{"compound": "NaLa2TaO6", "space_group": "P21/c", "method": "DFT (r2SCAN)", "cell volume V [Å³]": 277.3, "number of atoms in the cell": 20, "volume per atom [Å³]": 13.86}
{"compound": "epsilon-dititanium nitride", "space_group": "P42/mnm", "method": "DFT (r2SCAN)", "cell volume V (6 atoms) [Å³]": 73.62, "volume per atom [Å³]": 12.27}
{"compound": "NbCr3", "space_group": "Immm", "method": "WC", "cell volume V [Å³]": 103.2, "number of formula units Z": 2, "volume per atom [Å³]": 12.89}
{"compound": "chalcopyrite TlCuSe2", "method": "LAK", "cell volume V [Å³]": 437.4, "number of formula units Z": 4}
{"compound": "AgRuO(PO4)", "space_group": "P212121", "method": "r2SCAN+rVV10", "cell volume V [Å³]": 370.2, "number of atoms in the cell": 32, "volume per atom [Å³]": 11.57}
{"compound": "cubic Laves phase NdPt2", "method": "r2SCANh", "cell volume V (Z = 8) [Å³]": 463.4}
{"compound": "SiO2", "space_group": "P212121", "method": "DFT (PBEsol)", "cell volume V (24 atoms) [Å³]": 358.5}
{"compound": "CdAs2", "space_group": "I4122", "method": "CHGNet 0.3.0 (machine-learned potential)", "cell volume V [Å³]": 314.1, "number of formula units Z": 4}
{"compound": "normal spinel magnesium orthostannate", "method": "PBE+U", "cell volume V [Å³]": 666.7, "number of formula units Z": 8}
{"compound": "CdScTa", "space_group": "Fmm2", "method": "DFT (PBEsol)", "cell volume V (Z = 4) [Å³]": 234.5}
{"compound": "Hg2Cd4S3Se3", "space_group": "P3m1", "method": "PET-MAD-S 1.6 (machine-learned potential)", "cell volume V [Å³]": 328.0, "number of atoms in the cell": 12}
{"compound": "Sc4TaP5", "space_group": "Immm", "method": "SevenNet-l3i5 (machine-learned potential)", "cell volume V (Z = 2) [Å³]": 360.6, "volume per atom [Å³]": 18.03}